Within DFT-r2SCAN, Rh₇Y₃P₄ (C2/m) is found to have a nearest neighbours (Rh–P) of 2.36 Å, a nearest neighbours (Y–P) of 2.85 Å and a nearest neighbours (Y–Rh) of 2.87 Å.

C₁₀H₁₀O₆ (P-1) was studied in r2SCAN+rVV10, where its nearest neighbours (H–O) equals 1.02 Å, its nearest neighbours (C–H) equals 1.08 Å and its nearest neighbours (C–O) equals 1.23 Å.

C22H30N2O12 (P-1) was studied in r2SCAN+rVV10, where its nearest neighbours (H–O) equals 0.98 Å, its nearest neighbours (C–H) equals 1.08 Å, its nearest neighbours (H–N) equals 1.08 Å, its nearest neighbours (C–O) equals 1.23 Å and its nearest neighbours (C–C) equals 1.39 Å.

BiNiUO6 (P-3) was studied in r2SCAN+U, where its nearest neighbours (U–O) equals 2.03 Å, its nearest neighbours (Ni–O) equals 2.05 Å and its nearest neighbours (Bi–O) equals 2.14 Å.

ZnCuSrGe₂ (I-4m2) was studied in DFT-r2SCAN, where its nearest neighbours (Cu–Ge) equals 2.53 Å, its nearest neighbours (Zn–Ge) equals 2.53 Å and its nearest neighbours (Sr–Ge) equals 3.27 Å.

Mn2GeSe4 (I-4) was studied in r2SCAN+rVV10, where its nearest neighbours (Ge–Se) equals 2.38 Å and its nearest neighbours (Mn–Se) equals 2.51 Å.

VTiNaCl₆ (C2/c) was studied in r2SCAN+U, where its nearest neighbours (Ti–Cl) equals 2.43 Å, its nearest neighbours (V–Cl) equals 2.49 Å and its nearest neighbours (Na–Cl) equals 2.80 Å.

Within DFT-r2SCAN, Cu₈CaAs₄ (I4/m) is found to have a nearest neighbours (Cu–As) of 2.44 Å, a nearest neighbours (Cu–Cu) of 2.45 Å and a nearest neighbours (Ca–As) of 3.21 Å.

LaGe₂ (Cmmm) was studied in DFT-r2SCAN, where its nearest neighbours (Ge–Ge) equals 2.51 Å and its nearest neighbours (La–Ge) equals 3.26 Å.

Within r2SCAN+U, NaTiP2O7 (P21/c) is found to have a nearest neighbours (P–O) of 1.50 Å, a nearest neighbours (Ti–O) of 2.00 Å and a nearest neighbours (Na–O) of 2.42 Å.

AlCuTi₆ (P-6m2) was studied in DFT-r2SCAN, where its nearest neighbours (Ti–Ti) equals 2.75 Å, its nearest neighbours (Ti–Al) equals 2.81 Å and its nearest neighbours (Ti–Cu) equals 2.81 Å.

Within DFT-r2SCAN, weberite Ca₂Sb₂O₇ is found to have a nearest neighbours (Sb–O) of 1.96 Å and a nearest neighbours (Ca–O) of 2.24 Å.

U₃NaK₃S₈ (R-3m) was studied in r2SCAN+rVV10, where its nearest neighbours (U–S) equals 2.69 Å, its nearest neighbours (Na–S) equals 2.87 Å and its nearest neighbours (K–S) equals 3.15 Å.

ZnCaTlBr₅ (C2/c) was studied in r2SCAN+rVV10, where its nearest neighbours (Zn–Br) equals 2.41 Å, its nearest neighbours (Ca–Br) equals 2.76 Å and its nearest neighbours (Tl–Br) equals 3.18 Å.

Within r2SCAN+rVV10, C₁₄H₁₄N₆O (Cc) is found to have a nearest neighbours (C–H) of 1.07 Å, a nearest neighbours (C–C) of 1.20 Å, a nearest neighbours (C–N) of 1.33 Å, a nearest neighbours (N–N) of 1.35 Å and a nearest neighbours (C–O) of 1.41 Å.

Within r2SCAN+rVV10, Bi₃InAu₄Ba₂ (P-4m2) is found to have a nearest neighbours (Au–Bi) of 2.79 Å, a nearest neighbours (Au–In) of 2.85 Å and a nearest neighbours (Ba–Au) of 3.66 Å.

Ni12Ga3As (P4/mmm) was studied in DFT-r2SCAN, where its nearest neighbours (Ni–Ga) equals 2.49 Å, its nearest neighbours (Ni–As) equals 2.50 Å and its nearest neighbours (Ni–Ni) equals 2.50 Å.

PuBa₂O₃N (Immm) was studied in DFT-r2SCAN, where its nearest neighbours (Pu–N) equals 2.10 Å, its nearest neighbours (Pu–O) equals 2.20 Å and its nearest neighbours (Ba–O) equals 2.61 Å.

Within DFT-r2SCAN, CsInO2 (Pna21) is found to have a nearest neighbours (In–O) of 2.05 Å and a nearest neighbours (Cs–O) of 2.98 Å.

Within DFT-r2SCAN, AuK₃H₄ (Pmmn) is found to have a nearest neighbours (Au–H) of 1.69 Å and a nearest neighbours (K–H) of 2.69 Å.

UTl₃Te₄ (P2/c) was studied in r2SCAN+rVV10, where its nearest neighbours (U–Te) equals 2.94 Å and its nearest neighbours (Tl–Te) equals 3.29 Å.

Ca(OH)Cl (P63mc) was studied in DFT-r2SCAN, where its nearest neighbours (O–H) equals 0.97 Å, its nearest neighbours (Ca–O) equals 2.33 Å and its nearest neighbours (H–Cl) equals 2.68 Å.

YbCaSbI (R3m) was studied in r2SCAN+rVV10, where its nearest neighbours (Yb–Sb) equals 3.05 Å, its nearest neighbours (Ca–Sb) equals 3.07 Å and its nearest neighbours (Yb–I) equals 3.35 Å.

Within r2SCAN+U, ZrNpRb₂O₆ (Fm-3m) is found to have a nearest neighbours (Np–O) of 2.09 Å, a nearest neighbours (Zr–O) of 2.12 Å and a nearest neighbours (Rb–O) of 2.98 Å.